r2SCAN gives AmB4O7 (#31) a conventional cell volume of 203.5 Å³ and a number of formula units Z of 2.
r2SCAN predicts that PdPS (#14) has a unit-cell volume of 212.5 Å³ and a number of atoms in the cell of 12.
r2SCAN gives Ni3Sn4 (R-3m) a volume of the conventional unit cell (hexagonal axes) of 382.1 Å³ and a number of formula units Z of 3.
r2SCAN predicts that Zr2W4NbHfSi8 (#6) has a unit cell volume (Z = 1) of 247.2 Å³ and a volume per atom of 15.45 Å³.
r2SCAN gives cadmium gallium bismuth selenide (CdGaBiSe) (#160) a unit cell volume (hexagonal axes) of 365.1 Å³ and a number of formula units Z of 3.
rev-vdW-DF2 gives α-CO (P213) a volume of the unit cell of 168.5 Å³ and a number of atoms in the cell of 8.
AM05 gives BaAg2Al intermetallic (#166) a volume of the conventional unit cell (hexagonal axes) of 312.9 Å³, a number of formula units Z of 3 and a volume per atom of 26.08 Å³.
r2SCAN+rVV10 predicts that Na3Bi2VSe6 (C2/m) has a unit-cell volume of 589.2 Å³ and a number of formula units Z of 2.
r2SCAN gives TiRuRhIn intermetallic (#166) a unit-cell volume (hexagonal axes, 24 atoms) of 368.9 Å³.
r2SCAN predicts that Ag2HPS4 (#1) has a unit cell volume of 158.7 Å³ and a number of atoms in the cell of 8.
SevenNet-0 (machine-learned potential) predicts that La2FeAlO6 (R-3) has a unit-cell volume (hexagonal axes) of 354.3 Å³, a number of atoms in the cell of 30 and a volume per atom of 11.81 Å³.
r2SCAN predicts that ordered Ga0.25In0.75Sb (#38) has a cell volume of 538.3 Å³ and a number of atoms in the cell of 16.
r2SCAN predicts that In4AsSb3 (P-43m) has a cell volume (8 atoms) of 268.1 Å³ and a volume per atom of 33.51 Å³.
Stillinger-Weber (force field) predicts that HgZn3Te4 (P3m1) has a volume of the conventional unit cell (8 atoms) of 237.0 Å³.
MACE-MPA-0 (machine-learned potential) gives Ta4Fe3 intermetallic (#191) a cell volume V (Z = 1) of 104.9 Å³.
MACE-MPA-0 (machine-learned potential) predicts that strontium titanium nitride (SrTiN2) (#129) has a unit cell volume of 119.4 Å³ and a number of atoms in the cell of 8.